Calculated properties

CdLiKO₂ in C2/m by r²SCAN → average Bader volume per K atom 18.4 Å3, average Bader volume per Li atom 3.0 Å3, average Bader volume per Cd atom 18.0 Å3, average Bader volume per O atom 16.8 Å3
GaIr₃La₂ in R-3m, neutral lanthanum monovacancy, 24-atom cell, from the pure elements by optB88-vdW (remark: doubtful: it includes the strain energy of another functional's geometry) → formation enthalpy 2.15 eV
Mn₂CdI₆ in C2/m by r2SCAN+U+rVV10 → minimum Mn–I interatomic distance 2.70 Å, minimum Cd–I interatomic distance 2.89 Å
Heusler GaMnCo₂ by r²SCAN → highest magnetic moment on any atom 2.95 μB, saturation magnetisation μ_0M_s 1.12 T, modulus of the electron spin polarization P(E_F) 20 %, magnetic energy difference ΔE = E_other − E_FM (lowest-energy other order) 26 meV per magnetic atom; vs measured: ordered moment 3 μB (L21, for Mn), saturation moment per atom 1.01 μB (L21, spontaneous magnetisation at 4.2 or 5 K)
Pt₆Pd₆La in Immm by r²SCAN → σ_abs/V for a small spherical nanoparticle in water at λ = 400–700 nm 16 μm²/μm³, σ_abs/V for a small spherical nanoparticle in water at λ = 700–1350 nm 3.6 μm²/μm³
NiAs-type scandium monotelluride, +2% uniaxial strain along [1-100] by LDA (remark: without LO-TO splitting) → highest optical phonon frequency at Γ 235 1/cm
MnLaSbO₆ in P312, -2% biaxial strain in the (10-10) plane by HSE06 → total magnetic moment per atom 0.33 Bohr magnetons per atom
Sc₂CaS₄ in Pnma by r²SCAN → calculated band gap E_g 1.65 eV
Bi₄In₂CaBa₂ in C2/m by r2SCAN+rVV10 → bulk modulus K 31 GPa
Cs3Ga3SbAs2H3 in R3 by r²SCAN → highest Gamma-point phonon wavenumber of the calculated cell 1651 1/cm, ΔH_mix relative to CsGaSbH (P3m1) and CsGaAsH (P3m1) 1.743 meV/atom
CoGeTe₃ in R-3, at 300 K by r2SCAN+rVV10 → third-order anharmonic force in classically sampled thermal configurations as a percent of the harmonic force 16, percent 4-phonon contribution to τ⁻¹ of heat-carrying phonons 8, tunnelling contribution as a percentage of thermal conductivity 1
silver cobalt oxide in P6₃/mmc, at 600 K by r2SCAN+U → median phonon mean free path for heat conduction 35 nm, median heat-carrier speed 4.6 km/s, median lifetime of the phonons responsible for heat conduction 7.4 ps